Simulation summary

When the tetragonal Ba3SiO5 (301) surface (No. 140) is calculated with DFT (r2SCAN) (remark: may be polar), the surface energy is 0.89 J/m2. When the monoclinic Cs2AsTe3 (100) surface (No. 14) is calculated with r2SCAN+rVV10, the surface energy is 0.27 J/m2. We ran DFT (r2SCAN) on the (001) surface of CaCu10Zn2 (Fmmm) and found that its surface energy is 1.46 J/m2. When the (111) surface of GdSn (Cmcm) is calculated with DFT (r2SCAN), the surface energy is 0.84 J/m2. We ran PET-OMAD-S (machine-learned potential) on the hexagonal NaICl2 (10-10) surface (No. 194) (11.4 Å film) and found that its surface energy is 0.07 J/m2. We ran DFT (r2SCAN) on the orthorhombic ZrVMo (211) surface (No. 74) and found that its surface energy is 2.44 J/m2. When the trigonal Ge5As2Te8 (0001) surface (No. 164) (top layer Te, then As) is calculated with r2SCAN+rVV10, the surface energy is 0.18 J/m2. We ran r2SCAN+rVV10 on the orthorhombic Rb2CdGeS4 (201) surface (No. 29) and found that its surface energy is 0.46 J/m2. When the tetragonal Na2MgPb (100) surface (No. 129) is calculated with DFT (r2SCAN), the surface energy is 0.39 J/m2. When the orthorhombic ordered HfGa1.5Al0.5 (131) surface (No. 65) is calculated with DFT (r2SCAN), the surface energy is 1.39 J/m2. We ran HSE12 on the monoclinic La3In2Ga2 (010) surface (No. 12) (8.3 Å film) (remark: doubtful: it includes the strain energy of another functional's geometry) and found that its surface energy is 0.98 J/m2. When the cubic LiY6S8 (100) surface (No. 225) is calculated with DFT (r2SCAN), the surface energy is 0.64 J/m2. When the tetragonal CaLaBi6 (001) surface (No. 123) (top layer half a plane of CaBi, then 2 Bi) is calculated with r2SCAN+rVV10, the surface energy is 0.69 J/m2. We ran r2SCAN+U on the monoclinic NaFe4In2SbO12 (010) surface (No. 14) and found that its surface energy is 1.16 J/m2. When the triclinic C6H5O4N3 (110) surface (No. 2) is calculated with r2SCAN+rVV10, the surface energy is 0.18 J/m2. We ran r2SCAN+rVV10 on the vacancy-ordered double perovskite Rb2PdBr6 (110) surface (top layer 2 Br, then Rb2PdBr2) and found that its surface energy is 0.23 J/m2. We ran DFT (r2SCAN) on the tetragonal Hg6Ga2Se9 (101) surface (No. 118) and found that its surface energy is 0.31 J/m2. We ran DFT (r2SCAN) on the tetragonal Ta4SiB (110) surface (No. 124) and found that its surface energy is 3.42 J/m2. When the trigonal Ba4Cu3Te3 (01-12) surface (No. 164) is calculated with DFT (r2SCAN), the surface energy is 0.44 J/m2. When the hexagonal Zr5GaSn3 (10-11) surface (No. 193) (top layer half a plane of Zr2Ga, then Sn) is calculated with DFT (r2SCAN), the surface energy is 1.76 J/m2. When the monoclinic Gd3BiO3 (10-2) surface (No. 12) is calculated with DFT (r2SCAN), the surface energy is 0.76 J/m2. We ran DFT (r2SCAN) on the (111) surface of CaMgNi4 (F-43m) and found that its surface energy is 1.51 J/m2. We ran DFT (r2SCAN) on the tetragonal Sc2AlH2 (102) surface (No. 139) and found that its surface energy is 1.39 J/m2. When the orthorhombic Co7ZnB4 (111) surface (No. 38) is calculated with DFT (r2SCAN), the surface energy is 2.55 J/m2. We ran RPBE on the (011) surface of AuIn (Pnma) and found that its surface energy is 0.39 J/m2. When the rhombohedral Y3Re7In2 (0001) surface (No. 166) is calculated with DFT (r2SCAN), the surface energy is 1.50 J/m2. When the orthorhombic KCuZrTe3 (001) surface (No. 63) is calculated with DFT (r2SCAN) (remark: perhaps lowered by a distortion), the surface energy is 0.25 J/m2. We ran DFT (r2SCAN) on the tetragonal ZnAl4SiAs6 (105) surface (No. 122) (remark: may be polar) and found that its surface energy is 0.95 J/m2. We ran DFT (r2SCAN) on the (10-13) surface of ScReC2 (P63/mmc) and found that its surface energy is 2.47 J/m2. We ran MACE-MPA-0 (machine-learned potential) on the (101) surface of FeSi2 (P4/mmm) (7.1 Å film) and found that its surface energy is 1.65 J/m2. When the (100) surface of Ni5Zn (Pmmn) is calculated with DFT (r2SCAN), the surface energy is 2.18 J/m2. When the (14-50) surface of ZrNb6 (R-3) is calculated with DFT (r2SCAN), the surface energy is 2.19 J/m2.